DFT results

When the Bi (0001)/single-layer PtTe2 junction is calculated with r²SCAN+rVV10, the unrelaxed work of separation is 0.359 J/m², the spacing is 3.10 Å, the work function of the contact is 4.16 eV and the change of vacuum level on adding the sheet is 0.169 eV.
When AlGaMgTeSe3 in P1 is calculated with r²SCAN and r²SCAN+rVV10, the largest Pockels coefficient is 4.74 pm/V, the largest n3r is 69.6 pm/V and the largest n3r over the permittivity along the field is 7.97 pm/V.
When ordered Hf0.125Ti0.875O2 in P1 (ε = +2% along [001], all other strain components zero) is calculated with DFT-PBEsol, the calculated smallest direct gap is 2.426 eV.
When In2AgAsS2 in Cm is calculated with DFT-HSE06, the calculated least direct gap is 0.87 eV.
We ran r²SCAN+rVV10 shifted to the HSE06 gap on C10H10Cl6CoN2 in P-1 and found that its refractive index at long wavelengths is 1.72, its electronic permittivity is 2.96, its refractive index at 589 nm is 1.75, its birefringence at long wavelengths is 0.165, its birefringence at 589 nm is 0.176 and its Abbe number is 31.
When FeAsP in Pmn21 is calculated with DFT-r2SCAN, the non-polar reference's energy above the crystal is 563 meV/atom.
We ran r²SCAN+rVV10 on SnZrSe4 in Cmc21 and found that its electron mass (along a) is 0.37 m_e, its electron mass (along c) is 0.84 m_e and its electron mass (along b) is 0.94 m_e.
We ran r²SCAN shifted to the HSE06 gap on In2HfF6 in P-3m1 and found that its refractive index at long wavelengths is 1.89, its electronic permittivity is 3.59, its refractive index at 589 nm is 2.10, its birefringence at long wavelengths is 0.368, its birefringence at 589 nm is 0.606 and its onset of direct absorption at 1 per μm is 2.80 eV.
When CoFe7 in Fmmm is calculated with DFT-PBEsol (remark: doubtful), the formation energy is 0.05 eV per atom.
We ran r²SCAN+rVV10 with HSE06 band edges on a film of ZnTe (100) on SrMg2As2 (10-11) and found that its valence offset (film less substrate) is 0.06 eV and its conduction offset (film less substrate) is 0.24 eV.
We ran r²SCAN+rVV10 on Si0.81Al0.19O0.762N0.762 glass (remark: a learned potential made the glass) and found that its density is 2.802 g/cm³, its Young's modulus is 166.067 GPa, its mean coordination of the cations is 4.038, its mean bond length is 1.720 Å and its formation energy is -1.959 eV/atom.
When electrons in CsSn2Cl5 in I4/mcm is calculated with HSE06 with spin–orbit coupling, the Seebeck coefficient at 900 K (doping 1e+18 per cm³) is -710 μV/K, the Seebeck coefficient at 900 K (doping 1e+19 per cm³) is -512 μV/K, the Seebeck coefficient at 900 K (doping 1e+20 per cm³) is -319 μV/K and the Seebeck coefficient at 900 K (doping 1e+21 per cm³) is -149 μV/K.
We ran DFT-PBEsol on Sc3SbS3 in Cm and found that its lowest optical phonon at the zone centre (negative if imaginary) is 34.51 cm⁻¹.
When Eu(OH)At in Pnma is calculated with DFT-r2SCAN, the magnetisation is 0.89 T.
When Nb2Ni3Al in P63/mmc is calculated with DFT-r2SCAN, the plasma frequency is 3.38 eV, the rms Fermi velocity is 2.43 ×10⁵ m/s, the resistivity times mean free path is 11.9 ×10⁻¹⁶ Ω m², the lowest plasma frequency is 3.24 eV, the highest plasma frequency is 3.63 eV and the resistivity times mean free path along best axis is 10.5 ×10⁻¹⁶ Ω m².
We ran DFT-PBEsol on Mo4Nb in P-1 and found that its density of states within about 0.4 eV of the Fermi level is 0.533 states/eV per atom and its highest zone-centre vibration of the computed cell is 269.6 cm⁻¹.
When Cr3Si on Ge(111) is calculated with DFT-r2SCAN, the interface energy is 1.87 J/m².
When Cs2LiAsO4 in Cmc21 is calculated with r²SCAN shifted to the HSE06 gap, the onset of direct absorption at 1 per μm is 6.50 eV, the calculated onset above band gap is 0.68 eV, the onset of direct absorption at 10 per μm is 7.05 eV, the direct absorption at 589 nm is 0.00 per μm and the efficiency of an ideal solar cell 0.5 μm thick by direct absorption is 0.0 %.
We ran DFT-r2SCAN on NiCuSb2 in P-3m1 (+1% biaxial strain in the (11-20) plane) (remark: without LO-TO splitting) and found that its highest zone-center phonon is 216 cm⁻¹.
We ran DFT-r2SCAN on Al2Cu2Pd2HfMg in P-4m2 and found that its wavelength (dip in reflectance) is 410 nm and its reflectance (dip in reflectance) is 39 %.
When SnCrCuSe4 in Imma is calculated with DFT-r2SCAN, the elastic constant (C44) is 44.4 GPa, the elastic constant (C55) is 42.8 GPa and the elastic constant (C66) is 24.7 GPa.
When CdIn6Cl8 in R-3 is calculated with r²SCAN+rVV10 shifted to the HSE06 gap, the onset of direct absorption at 1 per μm is 3.21 eV, the calculated onset above band gap is 0.03 eV, the onset of direct absorption at 10 per μm is 3.24 eV, the direct absorption at 589 nm is 0.00 per μm and the efficiency of an ideal solar cell 0.5 μm thick by direct absorption is 2.7 %.
When LuAgO in P4/nmm is calculated with DFT-r2SCAN, the lattice constant a is 3.773 Å, the lattice constant c is 7.324 Å, the density is 9.517 g/cm³, the mean distance to the nearest neighbour is 2.387 Å and the mean distance from Lu to its 4 nearest neighbours is 2.172 Å.
When HgAg4Si2S7 in Cc is calculated with DFT-r2SCAN, the largest longitudinal e is 0.80 C/m², the largest longitudinal d is 22.3 pC/N, the largest shear d is 40.0 pC/N, the size of hydrostatic d is 4.2 pC/N, the largest longitudinal g is 164 mV m/N and the largest thickness coupling k2 is 6.2 %.
When the WSe2 (0001)/Bi2Se3 (0001) interface is calculated with r²SCAN+rVV10, the work of separation is 0.28 J/m² and the shortest distance across is 3.48 Å.
We ran DFT-r2SCAN on a (010)-oriented surface of In2MgGeN4 in Pc and found that its surface energy is 1.49 J/m².
We ran r²SCAN-L on Bi2ZnNi9 in P4/mmm and found that its formation energy is 0.08 eV per atom.
We ran r²SCAN+rVV10 on ordered Mg0.5Hg0.5Se in P3m1 and found that its distance to the next valence band is 0.00 eV.
We ran r²SCAN+rVV10 on UHg3Te2Cl6 in P21/c and found that its sizes of spin moments (with spin-orbit coupling, U) is 1.76 μB and its net spin moment (with spin-orbit coupling) is 1.89 μB per formula unit.
When Ir5Ta4Sb5 in I-4 (T = 300 K) is calculated with DFT-r2SCAN, the lattice thermal conductivity within one 100 nm grain (a) is 6.0 W/(m K), the lattice thermal conductivity within one 100 nm grain (b) is 6.0 W/(m K) and the lattice thermal conductivity within one 100 nm grain (c) is 6.5 W/(m K).
When ZrNiZnO5 in Cc is calculated with r²SCAN+U, the formation energy is -2.03 eV per atom.
We ran DFT-r2SCAN on InAu4 in Imma and found that its electrons per atom (filled shells, Au 5d) is 9.7, its band centre from the Fermi level (filled shells, Au 5d) is -4.61 eV, its electrons per atom (filled shells, In 5s) is 1.4, its band centre from the Fermi level (filled shells, In 5s) is -6.12 eV, its electrons per atom (filled shells, In 5p) is 2.4 and its band centre from the Fermi level (filled shells, In 5p) is -4.24 eV.